First-principles data

formula & space group & method & result \\
\hline
CrFe4Pt & F-43m & r²SCAN & Fermi-level DOS including spin-orbit effects 0.51 per eV per atom; SOC-corrected cohesive energy 4.58 eV/atom \\
barium zinc fluoride BaZnF₅ & Immm & HSE06 & calculated electronic band gap 0.7 eV \\